[HSE06 + spin-orbit coupling] Ag5AsSe4 [P1], electrons: Seebeck coefficient S at T = 600 K and doping concentration 1e+18 cm⁻³ = -563 μV K⁻¹, Seebeck coefficient S at T = 600 K and doping concentration 1e+19 cm⁻³ = -368 μV K⁻¹, Seebeck coefficient S at T = 600 K and doping concentration 1e+20 cm⁻³ = -195 μV K⁻¹, Seebeck coefficient S at T = 600 K and doping concentration 1e+21 cm⁻³ = -88 μV K⁻¹
[HSE06+D3(BJ)] MoSTe [R3m, rhombohedral], ε_biax = +1% in the (0001) plane: theoretical VBM–CBM gap = 0.9 eV